DFT results

K4SeS3 in P3m1 | PET-OMAD-S (machine-learned potential) | cell volume 240.1 Å³ | number of formula units Z 1
In₅P₂As₃ in No. 160 | PET-MAD-S 1.6 (machine-learned potential) | conventional cell volume (hexagonal axes) 819.4 Å³ | number of formula units Z 3
Ca₂MgSnTe₄ in No. 166 | r²SCAN+rVV10 | cell volume (hexagonal axes, Z = 3) 734.4 Å³
ErSiS in No. 156 | r2SCAN | cell volume V 486.5 Å³ | number of formula units Z 8
La32N31S in Pm-3m | r2SCAN | volume of the unit cell (Z = 1) 1206 Å³
Nb2VC3 in P-3m1 | mBEEF | conventional cell volume (6 atoms) 62.08 Å³
Ce₂(CN₂)₃ in No. 12 | r²SCAN+rVV10 | unit cell volume 315.5 Å³ | number of atoms in the cell 22 | volume per atom 14.34 Å³
CsLaTaNbO₇ in No. 7 | r2SCAN | volume of the conventional unit cell 344.7 Å³ | number of atoms in the cell 22
Ti6ZnSn in Pm-3 | HSEsol | cell volume 131.6 Å³ | number of atoms in the cell 8
Ti2Ag3AuGa2 in P4mm | HSE06 | cell volume V 136.9 Å³ | number of atoms in the cell 8
Hf₂ZrNbSi₄ in No. 25 | PBEsol | volume of the conventional unit cell (Z = 1) 134.9 Å³
KAcO2 in R-3m | HSE06 | conventional cell volume (hexagonal axes) 241.9 Å³ | number of formula units Z 3 | volume per atom 20.16 Å³